First-principles data

K2ZnS2 [Ibam] was studied in HSE06, where its unit cell volume equals 531.8 Å³, its number of atoms in the cell equals 20 and its volume per atom equals 26.59 Å³. Within r2SCAN+rVV10, C16H14N4O2S [P-1] is found to have a unit cell volume (Z = 2) of 690.4 Å³. Within LDA, scandium disilicide [Cmcm] is found to have a unit cell volume (Z = 4) of 190.1 Å³. Within SevenNet-l3i5 (machine-learned potential), In2PSb [Cm] is found to have a unit cell volume of 500.3 Å³ and a number of atoms in the cell of 16. Cs2F6S [P-3m1] was studied in r²SCAN, where its unit cell volume (Z = 1) equals 166.0 Å³. Within r2SCAN+rVV10, SrCaAg2Sb2 [P-3m1] is found to have a unit cell volume of 159.3 Å³ and a number of formula units Z of 1. Within PBEsol, AlWCO [P3m1] is found to have a unit cell volume of 46.21 Å³ and a number of formula units Z of 1. AlGa3P4 [Amm2] was studied in GFN1-xTB (tight binding), where its unit cell volume (16 atoms) equals 355.4 Å³.